{"compound": "Ag₃CoPd₃O₈", "space_group": "C2/m", "method": "r²SCAN+U", "energy above hull [meV/atom]": 123, "states at Fermi level [per eV per atom]": 0.21, "unenhanced Sommerfeld coefficient [mJ/(mol K²)]": 7.5, "density [g/cm³]": 7.47}
{"compound": "MgCoGaO₄", "space_group": "P4₁22", "method": "r²SCAN+U", "vibrational entropy (50 K) [J/(mol K)]": 2.1, "vibrational entropy (100 K) [J/(mol K)]": 14.0, "vibrational entropy (200 K) [J/(mol K)]": 53.2, "vibrational entropy (298 K) [J/(mol K)]": 94.5, "vibrational entropy (600 K) [J/(mol K)]": 193.9, "vibrational entropy (1000 K) [J/(mol K)]": 277.9}
{"compound": "Sr₂Pd₂Ge", "space_group": "Fdd2", "method": "r2SCAN meta-GGA", "energy above hull [meV/atom]": 0.0, "cohesive energy [eV/atom]": 3.89, "states at Fermi level [per eV per atom]": 0.10, "unenhanced Sommerfeld coefficient [mJ/(mol K²)]": 1.20, "density [g/cm³]": 6.40}
{"compound": "YRhF₆", "space_group": "R3̄", "method": "r2SCAN meta-GGA", "vibrational entropy (50 K) [J/(mol K)]": 19.2, "vibrational entropy (100 K) [J/(mol K)]": 60.0, "vibrational entropy (200 K) [J/(mol K)]": 138.4, "vibrational entropy (298 K) [J/(mol K)]": 200.0, "vibrational entropy (600 K) [J/(mol K)]": 325.6, "vibrational entropy (1000 K) [J/(mol K)]": 424.0}
{"compound": "Ti₆InPb", "space_group": "Pm3̄", "method": "PET-OMAD-S (machine-learned potential)", "lowest optical phonon at the zone centre (negative if imaginary) [cm⁻¹]": 76.25, "mean linear thermal expansion coefficient at 300 K [10⁻⁶/K]": 12.11, "mean Grüneisen parameter at 300 K": 1.743, "heat capacity at constant pressure at 300 K [J/(mol K)]": 193.12, "entropy at 298.15 K [J/(mol K)]": 271.92}
{"compound": "RaMgPb", "space_group": "P4/nmm", "method": "r2SCAN meta-GGA", "energy above hull [meV/atom]": 0.0, "cohesive energy [eV/atom]": 2.55, "states at Fermi level [per eV per atom]": 0.08, "unenhanced Sommerfeld coefficient [mJ/(mol K²)]": 0.60, "density [g/cm³]": 7.00, "formation energy with spin-orbit coupling [eV/atom]": -0.576}
{"compound": "Au6InGe2", "space_group": "C2/m", "method": "r2SCAN meta-GGA", "energy above hull [meV/atom]": 77, "cohesive energy [eV/atom]": 3.40, "states at Fermi level [per eV per atom]": 0.29, "unenhanced Sommerfeld coefficient [mJ/(mol K²)]": 6.03, "density [g/cm³]": 13.45, "formation energy with spin-orbit coupling [eV/atom]": 0.010}
{"compound": "amorphous Si₀.₈₉La₀.₁₁O₀.₅₁N₀.₉₅", "method": "r²SCAN+rVV10", "remark": "a learned potential made the glass", "vibrational entropy at 300 K [k_B per atom]": 1.50, "zero-point energy [meV/atom]": 104}
{"compound": "V₁₂GaSn₃", "space_group": "Pmmm", "method": "r2SCAN meta-GGA", "energy above hull [meV/atom]": 20, "cohesive energy [eV/atom]": 4.45, "states at Fermi level [per eV per atom]": 0.65, "unenhanced Sommerfeld coefficient [mJ/(mol K²)]": 24.3, "density [g/cm³]": 7.03, "formation energy with spin-orbit coupling [eV/atom]": -0.160}
{"compound": "delafossite CuGaO2", "space_group": "R-3m", "experiment": "standard entropy = 83.3 J/(mol K) (298 K)", "method": "GGA-PBEsol", "entropy at 298.15 K [J/(mol K)]": 83.16}
{"compound": "Mg₂CrN₃", "space_group": "Cmc2₁", "method": "r2SCAN meta-GGA", "isochoric heat capacity (50 K) [J/(mol K)]": 8.4, "isochoric heat capacity (100 K) [J/(mol K)]": 32.4, "isochoric heat capacity (200 K) [J/(mol K)]": 78.0, "isochoric heat capacity (298 K) [J/(mol K)]": 105.6, "isochoric heat capacity (600 K) [J/(mol K)]": 135.6, "isochoric heat capacity (1000 K) [J/(mol K)]": 144.0}
{"compound": "Li₂SeO₄·H₂O", "space_group": "P2₁", "experiment": "standard entropy = 181.76 J/(mol K) for Li2SeO4(H2O) (298.15 K, derived from Gibbs energy and enthalpy)", "method": "r2SCAN meta-GGA", "vibrational entropy (50 K) [J/(mol K)]": 16, "vibrational entropy (100 K) [J/(mol K)]": 48, "vibrational entropy (200 K) [J/(mol K)]": 112, "vibrational entropy (298 K) [J/(mol K)]": 168, "vibrational entropy (600 K) [J/(mol K)]": 297, "vibrational entropy (1000 K) [J/(mol K)]": 406}
{"compound": "CuCr₅Se₈", "space_group": "F4̄3m", "method": "r2SCAN meta-GGA", "isochoric heat capacity (50 K) [J/(mol K)]": 94, "isochoric heat capacity (100 K) [J/(mol K)]": 217, "isochoric heat capacity (200 K) [J/(mol K)]": 305, "isochoric heat capacity (298 K) [J/(mol K)]": 328, "isochoric heat capacity (600 K) [J/(mol K)]": 344, "isochoric heat capacity (1000 K) [J/(mol K)]": 347}
{"compound": "GdEr₄Al₁₅", "space_group": "R3̄m", "method": "r2SCAN meta-GGA", "energy above hull [meV/atom]": 2, "states at Fermi level [per eV per atom]": 0.27, "unenhanced Sommerfeld coefficient [mJ/(mol K²)]": 12.8, "density [g/cm³]": 5.42, "net moment without the 4f moments of Er [μB per formula unit]": 0.00}
{"compound": "MgNiP", "space_group": "P4/nmm", "method": "r2SCAN meta-GGA", "entropy at 298.15 K [J/(mol K)]": 79.38}
{"compound": "TaPt", "space_group": "P4/mmm", "method": "GGA-PBEsol", "entropy at 298.15 K [J/(mol K)]": 75.66}
{"compound": "YPd₂In₅", "space_group": "Immm", "method": "r2SCAN meta-GGA", "energy above hull [meV/atom]": 107, "cohesive energy [eV/atom]": 3.53, "states at Fermi level [per eV per atom]": 0.36, "unenhanced Sommerfeld coefficient [mJ/(mol K²)]": 6.80, "density [g/cm³]": 8.19}
{"compound": "W₂Ni₃Ir₄", "space_group": "C2/m", "method": "r2SCAN meta-GGA", "energy above hull [meV/atom]": 71, "cohesive energy [eV/atom]": 6.68, "states at Fermi level [per eV per atom]": 0.92, "unenhanced Sommerfeld coefficient [mJ/(mol K²)]": 19.53, "density [g/cm³]": 18.14, "formation energy with spin-orbit coupling [eV/atom]": -0.197}
{"compound": "FeIr₆Cu", "space_group": "P4/mmm", "method": "PBEsol+DMFT", "electronic heat capacity coefficient γ [mJ/(mol K²)]": 26.504}
{"compound": "Ba₅Sr₂In₅", "space_group": "R3̄m", "method": "r2SCAN meta-GGA", "energy above hull [meV/atom]": 74, "cohesive energy [eV/atom]": 2.58, "states at Fermi level [per eV per atom]": 0.68, "unenhanced Sommerfeld coefficient [mJ/(mol K²)]": 19.1, "density [g/cm³]": 4.87}
{"compound": "SrMn(CO₃)₂", "space_group": "P3̄1c", "method": "a learned potential, harmonic, at constant volume, without any electrons' part, on a structure that the potential relaxed and DFT didn't", "harmonic heat capacity at 298 K by a learned potential [J/(mol K)]": 159}
{"compound": "ZrNb₂Ga₂", "space_group": "P4/mbm", "method": "r2SCAN meta-GGA", "energy above hull [meV/atom]": 51, "cohesive energy [eV/atom]": 5.32, "states at Fermi level [per eV per atom]": 0.61, "unenhanced Sommerfeld coefficient [mJ/(mol K²)]": 7.25, "density [g/cm³]": 7.84}
{"compound": "NiRh₄Ir₄", "space_group": "I4/mmm", "method": "r2SCAN meta-GGA", "energy above hull [meV/atom]": 20, "cohesive energy [eV/atom]": 6.11, "states at Fermi level [per eV per atom]": 1.18, "unenhanced Sommerfeld coefficient [mJ/(mol K²)]": 24.93, "density [g/cm³]": 16.79, "formation energy with spin-orbit coupling [eV/atom]": -0.019}
{"compound": "CaPt₄Ga₂Al", "space_group": "R3̄m", "method": "r2SCAN meta-GGA", "energy above hull [meV/atom]": 102, "cohesive energy [eV/atom]": 5.14, "states at Fermi level [per eV per atom]": 0.36, "unenhanced Sommerfeld coefficient [mJ/(mol K²)]": 6.72, "density [g/cm³]": 11.91, "formation energy with spin-orbit coupling [eV/atom]": -0.844}
{"compound": "Ni7Ge", "space_group": "P-6m2", "system": "+2.4% biaxial strain in the (0001) plane", "method": "PBEsol+DMFT", "electronic heat capacity coefficient γ [mJ/(mol K²)]": 106.80}
{"compound": "Hf4Fe2Ga5", "space_group": "P2/m", "method": "r2SCAN meta-GGA", "energy above hull [meV/atom]": 133, "cohesive energy [eV/atom]": 4.80, "states at Fermi level [per eV per atom]": 0.49, "unenhanced Sommerfeld coefficient [mJ/(mol K²)]": 12.8, "density [g/cm³]": 10.39, "formation energy with spin-orbit coupling [eV/atom]": -0.351}
{"compound": "LuNi₄Cu₃O₁₂", "space_group": "Im3̄", "method": "PBEsol+DMFT", "electronic heat capacity coefficient γ [mJ/(mol K²)]": 45.00}
{"compound": "amorphous B₆₀H₈N₂₇Si₅ (2.475 g/cc)", "method": "r²SCAN+rVV10", "remark": "a learned potential made the glass", "vibrational entropy at 300 K [k_B per atom]": 0.850, "zero-point energy [meV/atom]": 143}
{"compound": "BaMgZnSi₂", "space_group": "I4̄m2", "method": "r2SCAN meta-GGA", "energy above hull [meV/atom]": 15, "cohesive energy [eV/atom]": 3.28, "states at Fermi level [per eV per atom]": 0.14, "unenhanced Sommerfeld coefficient [mJ/(mol K²)]": 1.60, "density [g/cm³]": 4.27}
{"compound": "Fe₃CoPt₁₂", "space_group": "P4/mmm", "method": "r2SCAN meta-GGA", "energy above hull [meV/atom]": 0.0, "cohesive energy [eV/atom]": 5.69, "states at Fermi level [per eV per atom]": 0.75, "unenhanced Sommerfeld coefficient [mJ/(mol K²)]": 28.2, "density [g/cm³]": 18.25, "formation energy with spin-orbit coupling [eV/atom]": -0.239}
{"compound": "Sc₅YN₆", "space_group": "P3̄m1", "method": "r2SCAN meta-GGA", "lowest optical phonon at the zone centre (negative if imaginary) [cm⁻¹]": 101.1, "mean linear thermal expansion coefficient at 300 K [10⁻⁶/K]": 8.006, "mean Grüneisen parameter at 300 K": 1.819, "heat capacity at constant pressure at 300 K [J/(mol K)]": 235.0, "entropy at 298.15 K [J/(mol K)]": 206.3}
{"compound": "telluronevskite (Bi₃TeSe₂)", "method": "r²SCAN+rVV10", "isochoric heat capacity (50 K) [J/(mol K)]": 88.8, "isochoric heat capacity (100 K) [J/(mol K)]": 128.4, "isochoric heat capacity (200 K) [J/(mol K)]": 143.4, "isochoric heat capacity (298 K) [J/(mol K)]": 147.0, "isochoric heat capacity (600 K) [J/(mol K)]": 148.8, "isochoric heat capacity (1000 K) [J/(mol K)]": 149.4}